Computed values

Task: estimate the r²SCAN+rVV10 result for Rb2InSb2 [C2/m, No. 12].
Answer: Sb 5s-band center vs. E_F (occupied states) -9.04 eV, Sb 5p electron count per atom (filled states) 3.9 and Sb 5p-band center vs. E_F (occupied states) -2.12 eV

Task: estimate the r²SCAN result for Sc4InSiC2 [P-6m2, No. 187].
Answer: Si 3p-band center vs. E_F (occupied states) -2.00 eV, C 2p electron count per atom (filled states) 3.5 and C 2p-band center vs. E_F (occupied states) -1.90 eV